rhombohedral Lu6 O12 W1 (R-3)
functional: r²SCAN
orientationally averaged static dielectric constant ε(0): 24.4
mean polar optical phonon energy: 65 meV
mean phonon energy: 41 meV

tetragonal Ag1 Cd1 Cu1 Si1 Te4 (I-4)
functional: r²SCAN
orientationally averaged static dielectric constant ε(0): 12.4
mean polar optical phonon energy: 19 meV
mean phonon energy: 17 meV